Simulation summary

Compound  Symmetry  Case  Theory  Electronic permittivity, as AMSET was given it
Ba3Bi4  P213  temperature: 300, bands: hse06, carriers: holes, doping: 19  perturbation theory (r²SCAN)  14.0
AlInAg2Se4  I-4  temperature: 600, bands: hse06, carriers: holes, doping: 19  perturbation theory (r²SCAN)  7.0
SnGeTe2  R3m  temperature: 600, bands: hse06, carriers: electrons, doping: 19  perturbation theory (r²SCAN)  39.5
ScVO8S2  P21/c  -  perturbation theory (r²SCAN)  3.4
orthorhombic Sr2Si  Pnma  -  perturbation theory (r²SCAN)  12.4
Mo4SrBa3O16  P-4  temperature: 900, bands: hse06, carriers: electrons, doping: 19  perturbation theory (r²SCAN+U)  3.4